Computed values

compound & space group & functional & result \\
\hline
hcp copper & P6₃/mmc & HSE06 hybrid DFT & unit cell volume (2 atoms) 24.02 Å³ \\
BaReO₃Cl₃ & P2₁ & r2SCAN meta-GGA & unit cell volume 361.3 Å³; number of formula units Z 2; volume per atom 22.58 Å³ \\